DFT results

As2BaHg2O8 (C2/m, monoclinic)
functional: r2SCAN
unit cell volume: 433.4 Å³
number of atoms in the cell: 26
volume per atom: 16.67 Å³

Ca2Au2ZnIn3 (Cm)
functional: r2SCAN
unit cell volume: 361.1 Å³
number of formula units Z: 2
volume per atom: 22.57 Å³

AsAuLa (I41md, tetragonal)
functional: r2SCAN
unit cell volume: 289.1 Å³
number of atoms in the cell: 12

Sc2SnZr (P4/mmm, tetragonal)
functional: PET-MAD-S 1.6 (machine-learned potential)
unit cell volume: 89.81 Å³
number of formula units Z: 1
volume per atom: 22.45 Å³

O4TaTi (P21/c, monoclinic)
functional: r2SCAN+U
unit cell volume: 304.3 Å³
number of atoms in the cell: 24
volume per atom: 12.68 Å³

AlTaO4 (aluminum tantalate) (I41md, tetragonal)
functional: PBE
unit cell volume (Z = 4): 254.5 Å³
volume per atom: 10.60 Å³

PdP4F12 (I-43m)
functional: r2SCAN+rVV10
unit cell volume: 523.6 Å³
number of atoms in the cell: 34

P2S3 (diphosphorus trisulfide) (Pnma, orthorhombic)
functional: r2SCAN+D3(BJ)
unit cell volume (20 atoms): 408.4 Å³

Au2GeMnS4 (I-4, tetragonal)
functional: PBEsol
unit cell volume (Z = 2): 332.8 Å³

Al2As2In3Sb3 (R3m, rhombohedral)
functional: PBE
unit cell volume (hexagonal axes): 932.7 Å³
number of formula units Z: 3

B2 AgMg
functional: PET-MAD-S 1.6 (machine-learned potential)
unit cell volume (Z = 1): 35.94 Å³

BaHfS4Sr (P21/m, monoclinic)
functional: r2SCAN
unit cell volume: 409.9 Å³
number of atoms in the cell: 14